First-principles data

[r2SCAN] tetragonal U2Mn3Si5 in P4/mnc: unit cell volume = 617.6 Å³, number of formula units Z = 4, volume per atom = 15.44 Å³